Simulation summary

Task: estimate the r2SCAN+rVV10 result for tetragonal BrI4Na5 (I4/mmm, #139).
Answer: 5p orbital population per I atom (occupied states) 5.7, occupied I 5p band center relative to the valence band maximum -0.96 eV, 4p orbital population per Br atom (occupied states) 5.7 and occupied Br 4p band center relative to the valence band maximum -1.40 eV

Task: estimate the r²SCAN result for monoclinic La2Pt6Sb (C2/m, #12).
Answer: 5s orbital population per Sb atom (occupied states) 1.4, barycentre of the filled part of the Sb 5s band referenced to the Fermi energy -10.83 eV, 5p orbital population per Sb atom (occupied states) 3.2 and barycentre of the filled part of the Sb 5p band referenced to the Fermi energy -4.78 eV

Task: estimate the r2SCAN+rVV10 result for monoclinic Ag2F2O5P2 (C2/c, #15).
Answer: 2p orbital population per F atom (occupied states) 5.4 and occupied F 2p band center relative to the valence band maximum -6.81 eV

Task: estimate the r2SCAN+rVV10 result for Sn(SO4)2 (C2/m).
Answer: 2p orbital population per O atom (occupied states) 4.8 and occupied O 2p band center relative to the valence band maximum -2.65 eV

Q: What does r2SCAN+U give for monoclinic Fe5O7 (Cm, #8)?
A: The 3d orbital population per Fe atom (occupied states) is 5.8, the occupied Fe 3d band center relative to the valence band maximum is -6.47 eV, the 2p orbital population per O atom (occupied states) is 5.2 and the occupied O 2p band center relative to the valence band maximum is -4.38 eV.

Task: estimate the r²SCAN result for tetragonal Ag4Mg5Pt (P4/mmm, #123).
Answer: 5d orbital population per Pt atom (occupied states) 9.5, barycentre of the filled part of the Pt 5d band referenced to the Fermi energy -3.23 eV, 4d orbital population per Ag atom (occupied states) 9.9 and barycentre of the filled part of the Ag 4d band referenced to the Fermi energy -5.37 eV

Task: estimate the r2SCAN+rVV10 result for monoclinic C6H16Br4Cu2N2 (P21/c, #14).
Answer: 2p orbital population per C atom (occupied states) 2.7, occupied C 2p band center relative to the valence band maximum -6.70 eV, 4p orbital population per Br atom (occupied states) 5.6 and occupied Br 4p band center relative to the valence band maximum -3.38 eV

Q: What does r2SCAN+rVV10 give for trigonal Br9CdCs3Hg2 (P-3m1, #164)?
A: The 5p orbital population per Cs atom (occupied states) is 6.0, the barycentre of the filled part of the Cs 5p band referenced to the Fermi energy is -6.96 eV, the 5d orbital population per Hg atom (occupied states) is 10, the barycentre of the filled part of the Hg 5d band referenced to the Fermi energy is -6.00 eV, the 4d orbital population per Cd atom (occupied states) is 10 and the barycentre of the filled part of the Cd 4d band referenced to the Fermi energy is -7.72 eV.

Q: What does r²SCAN give for Pd5Pt6Sb (Immm)?
A: The 4d orbital population per Pd atom (occupied states) is 9.3, the barycentre of the filled part of the Pd 4d band referenced to the Fermi energy is -2.76 eV, the 5d orbital population per Pt atom (occupied states) is 9.0, the barycentre of the filled part of the Pt 5d band referenced to the Fermi energy is -3.10 eV, the 5s orbital population per Sb atom (occupied states) is 1.5 and the barycentre of the filled part of the Sb 5s band referenced to the Fermi energy is -10.66 eV.

Task: estimate the r²SCAN result for monoclinic InPd3Pt2 (P21/m, #11).
Answer: 4d orbital population per Pd atom (occupied states) 9.3, barycentre of the filled part of the Pd 4d band referenced to the Fermi energy -2.63 eV, 5d orbital population per Pt atom (occupied states) 9.0, barycentre of the filled part of the Pt 5d band referenced to the Fermi energy -2.84 eV, 5s orbital population per In atom (occupied states) 1.1 and barycentre of the filled part of the In 5s band referenced to the Fermi energy -6.70 eV

Task: estimate the r²SCAN result for Ti2VNi (P4/mmm).
Answer: 3d orbital population per Ti atom (occupied states) 3.0, barycentre of the filled part of the Ti 3d band referenced to the Fermi energy -1.83 eV, 3d orbital population per V atom (occupied states) 4.0, barycentre of the filled part of the V 3d band referenced to the Fermi energy -1.59 eV, 3d orbital population per Ni atom (occupied states) 8.8 and barycentre of the filled part of the Ni 3d band referenced to the Fermi energy -2.56 eV

Q: What does r²SCAN give for tetragonal Rh5Si2SnY2 (P4/mbm, #127)?
A: The 5p orbital population per Sn atom (occupied states) is 2.7, the barycentre of the filled part of the Sn 5p band referenced to the Fermi energy is -3.70 eV, the 3p orbital population per Si atom (occupied states) is 2.7 and the barycentre of the filled part of the Si 3p band referenced to the Fermi energy is -4.72 eV.

Task: estimate the r²SCAN result for monoclinic Pd8Ti2Y (C2/m, #12).
Answer: 4d orbital population per Y atom (occupied states) 2.0, barycentre of the filled part of the Y 4d band referenced to the Fermi energy -2.80 eV, 3d orbital population per Ti atom (occupied states) 2.6, barycentre of the filled part of the Ti 3d band referenced to the Fermi energy -2.55 eV, 4d orbital population per Pd atom (occupied states) 9.3 and barycentre of the filled part of the Pd 4d band referenced to the Fermi energy -3.16 eV

Task: estimate the r²SCAN result for monoclinic Ca2Cu2Ir (C2/c, #15).
Answer: 5d orbital population per Ir atom (occupied states) 8.7, barycentre of the filled part of the Ir 5d band referenced to the Fermi energy -2.11 eV, 3d orbital population per Cu atom (occupied states) 9.8 and barycentre of the filled part of the Cu 3d band referenced to the Fermi energy -3.16 eV

Q: What does r²SCAN give for tetragonal AlAs2Ni7Te2 (I4/mmm, #139)?
A: The 4p orbital population per As atom (occupied states) is 3.7, the barycentre of the filled part of the As 4p band referenced to the Fermi energy is -3.81 eV, the 5s orbital population per Te atom (occupied states) is 1.9, the barycentre of the filled part of the Te 5s band referenced to the Fermi energy is -12.05 eV, the 5p orbital population per Te atom (occupied states) is 4.2 and the barycentre of the filled part of the Te 5p band referenced to the Fermi energy is -4.12 eV.

Q: What does r2SCAN+rVV10 give for trigonal Co2La6Rh (P-31m, #162)?
A: The 5d orbital population per La atom (occupied states) is 2.2, the barycentre of the filled part of the La 5d band referenced to the Fermi energy is -1.67 eV, the 4f orbital population per La atom (occupied states) is 0.2, the barycentre of the filled part of the La 4f band referenced to the Fermi energy is -1.63 eV, the 3d orbital population per Co atom (occupied states) is 8.0 and the barycentre of the filled part of the Co 3d band referenced to the Fermi energy is -1.66 eV.